ZnSe; r²SCAN; mean Bader effective charge Q_B of Zn: 0.83 e; mean Bader effective charge Q_B of Se: -0.83 e
Nd2Fe2Si2C in No. 12; r²SCAN; mean Bader effective charge Q_B of Nd: 1.56 e; mean Bader effective charge Q_B of Fe: -0.07 e; mean Bader effective charge Q_B of Si: -0.78 e; mean Bader effective charge Q_B of C: -1.43 e
Y(HSeO3)(SeO3)·2H2O in No. 19; r2SCAN+rVV10; mean Bader effective charge Q_B of Y: 2.33 e; mean Bader effective charge Q_B of H: 0.63 e; mean Bader effective charge Q_B of Se: 2.10 e; mean Bader effective charge Q_B of O: -1.21 e
ReTc2N in No. 187; r²SCAN; mean Bader effective charge Q_B of Re: 0.02 e; mean Bader effective charge Q_B of Tc: 0.60 e; mean Bader effective charge Q_B of N: -1.22 e
Sr2Pd2Cu15 in No. 166; r²SCAN; mean Bader effective charge Q_B of Sr: 1.35 e; mean Bader effective charge Q_B of Pd: -0.39 e; mean Bader effective charge Q_B of Cu: -0.13 e
La6AuIn5 in Immm; r²SCAN; mean Bader effective charge Q_B of La: 1.25 e; mean Bader effective charge Q_B of Au: -1.53 e; mean Bader effective charge Q_B of In: -1.19 e
Sr2PtSn3 in No. 69; r²SCAN; mean Bader effective charge Q_B of Sr: 1.43 e; mean Bader effective charge Q_B of Pt: -1.38 e; mean Bader effective charge Q_B of Sn: -0.49 e
Ta2NbC2 in No. 15; r²SCAN; mean Bader effective charge Q_B of Ta: 1.34 e; mean Bader effective charge Q_B of Nb: 1.34 e; mean Bader effective charge Q_B of C: -2.01 e
Ca2MgPtO6 in No. 14; r²SCAN; mean Bader effective charge Q_B of Ca: 1.61 e; mean Bader effective charge Q_B of Mg: 1.76 e; mean Bader effective charge Q_B of Pt: 1.95 e; mean Bader effective charge Q_B of O: -1.15 e
Mo2Rh4Pt3 in C2/m; r²SCAN; mean Bader effective charge Q_B of Mo: 1.02 e; mean Bader effective charge Q_B of Rh: -0.11 e; mean Bader effective charge Q_B of Pt: -0.53 e
TaCo4B2 in No. 65; r²SCAN; mean Bader effective charge Q_B of Ta: 1.68 e; mean Bader effective charge Q_B of Co: -0.03 e; mean Bader effective charge Q_B of B: -0.77 e
Sr2PdIn2 in C2/m; r²SCAN; mean Bader effective charge Q_B of Sr: 1.33 e; mean Bader effective charge Q_B of Pd: -1.24 e; mean Bader effective charge Q_B of In: -0.71 e
Y4CSeS2 in P2/m; r²SCAN; mean Bader effective charge Q_B of Y: 1.78 e; mean Bader effective charge Q_B of C: -2.39 e; mean Bader effective charge Q_B of Se: -1.54 e; mean Bader effective charge Q_B of S: -1.60 e
Ba4Zn3F14 in No. 189; r²SCAN; mean Bader effective charge Q_B of Ba: 1.73 e; mean Bader effective charge Q_B of Zn: 1.50 e; mean Bader effective charge Q_B of F: -0.81 e
TiNiBi in No. 51; r2SCAN+rVV10; mean Bader effective charge Q_B of Ti: 1.38 e; mean Bader effective charge Q_B of Ni: -1.05 e; mean Bader effective charge Q_B of Bi: -0.33 e
KBaVF6 in No. 156; r2SCAN+U; mean Bader effective charge Q_B of K: 0.90 e; mean Bader effective charge Q_B of Ba: 1.75 e; mean Bader effective charge Q_B of V: 2.10 e; mean Bader effective charge Q_B of F: -0.79 e